First-principles data

Formula; Symmetry; Case; Method; Remark; E_vac − E_CBM [eV]
Nb12WO33; C2; (001) surface, ending in half a plane of O over O and Nb, from the bulk band edges; HSE06; -; 5.11
In3Al2PAs4; Imm2; (100) surface, 6.2 Å film; r²SCAN+D3(BJ); -; 4.69
(112̄0) PdRb₂C₂ surface; P3̄m1, trigonal; top layer PdRb2C2, then PdRb2C2, from the bulk band edges; r²SCAN; -; 1.18
(010) double perovskite SmSr₂SbO₆ surface; -; top layer O, then O and SrO, from the bulk band edges; r²SCAN; 4f levels left out; 1.76
(101̄1) Sr₃BO₃P surface; P6₃/mmc, hexagonal; top layer half a layer of P, then Sr, from the bulk band edges; HSE06; -; 0.34
Sr2ZnF6; Cmce; (011) surface, ending in ZnF2 (out of Zn2F6) over half a plane of Sr, 3 F, half a plane of Sr and Zn2F6, from the bulk band edges; HSE06; -; 0.74
InAlPAs; Pmm2; (010) surface, 10.2 Å film; r²SCAN; -; 4.23
(201̄) GaIn₂Cu₃Se₆ surface; C2, monoclinic; top layer Se, then Cu₃In₃Se₄, from the bulk band edges; r²SCAN; -; 4.82
(010) AgAuK₂O₄ surface; Amm2, orthorhombic; film 10.7 angstroms in thickness; r²SCAN; -; 3.74
alpha-Zr2O(PO4)2; C2/m; (10-1) surface, ending in ZrO3 over O, from the bulk band edges; HSE06; -; 2.14
(101) ordered Hg₀.₇₅Cd₀.₂₅S surface; I4̄2m, tetragonal; top layer half a layer of Hg, then S, Hg, S and Cd, from the bulk band edges; HSE06; -; 5.79
(110) CrScZnS₄ surface; Imma, orthorhombic; top layer half a layer of Zn, then S, from the bulk band edges; r²SCAN; -; 4.62
(201̄) Ba₂PdP₂O₈ surface; C2/m, monoclinic; top layer Ba, then O, from the bulk band edges; HSE06; -; 1.70
(110) C₁₄H₁₆N₂O₈Zn surface; P1̄, triclinic; top layer 2 H (out of 3 H), then H, from the bulk band edges; HSE06; -; 3.61
(110) BeMgO₂ surface; Pna2₁, orthorhombic; top layer BeO, then BeO, from the bulk band edges; r²SCAN; -; 2.20
Ba2FeTaO6; Fm-3m; (100) surface, ending in half a plane of Ba2O2 over FeTaO4, from the bulk band edges; HSE06; -; 1.31
(010) Ca₄PBr₅ surface; C2/m, monoclinic; film 4.2 angstroms in thickness; PBEsol; -; 2.92
(001) rubidium tetraiodozincate surface; P2₁/m, monoclinic; top layer Rb, then I, from the bulk band edges; HSE06; -; -0.22
(112̄0) AgLa₃GeS₇ surface; P6₃, hexagonal; top layer La, then S, from the bulk band edges; HSE06; -; 1.97
(110) SnGe₂Se₂Te surface; Cmc2₁, orthorhombic; film 11.4 angstroms in thickness; HSE06; -; 3.47
(011̄11) α-antimony telluride surface; -; top layer Te (out of SbTe), then Sb (out of SbTe) and Te, from the bulk band edges; HSE06; -; 4.20
(010) NbMg₂LaN₄ surface; Pmn2₁, orthorhombic; top layer Mg₂N₂, then N, from the bulk band edges; r²SCAN; -; 2.02
(1110) ordered Mg₀.₂Hg₀.₄Cd₀.₄Se surface; I4̄m2, tetragonal; top layer MgHg₂Cd₂Se₅, then MgHg₂Cd₂Se₅, from the bulk band edges; r²SCAN+rVV10; -; 5.24
Hg3STe2; Cmc21; (100) surface, 13.4 Å film; PBEsol; -; 4.58